DFT results

Li2Sr3Zn2P4 [P-3m1]
functional: r2SCANh
magnetic moment: 0.00 μB/formula unit

Ba3Te2O7 [C2/c]
functional: PBE0
total magnetic moment per formula unit: 0.00 μB

Sc3As2Se [Immm]
functional: r2SCAN+rVV10
net magnetic moment: 0.00 μB per formula unit

Sr2CdAs2 [Cmc21]
functional: HSE06+D3
magnetic moment per formula unit: 0.00 μB